* Rh3ScB2 (P6/mmm), [0001], [1-100] shear strain component = +4.5%: PBEsol N(E) within ~0.2 eV of EF 0.434 states/eV per atom, elastic strain energy 9.114 meV atom⁻¹, σ_shear 5.219 GPa
* Y3RhGa3Sn2, (10-10) film, about 12 Å thick (on the ordered crystal's own axes), with Si for the outermost Sn: r²SCAN N(E) within ~0.2 eV of EF 0.331 states/eV per atom
* NbB3 (R-3m): WC N(E) within ~0.2 eV of EF 0.416 states/eV per atom
* Ba4Sr2Ca3 (C2/m): vdW-DF2 N(E) within ~0.2 eV of EF 1.115 states/eV per atom
* PbZr (Cmcm): OFR2 N(E) within ~0.2 eV of EF 0.534 states/eV per atom
* Pt3Ru5 (P-6m2): LDA N(E) within ~0.2 eV of EF 1.109 states/eV per atom
* Zr6NiBi2 (P-62m): HSE06 N(E) within ~0.2 eV of EF 0.527 states/eV per atom
* GaIn2Te2Se (P-3m1), biaxial ε∥ = -1.5%, (11-20) plane: r²SCAN (remark: doubtful) N(E) within ~0.2 eV of EF 0.390 states/eV per atom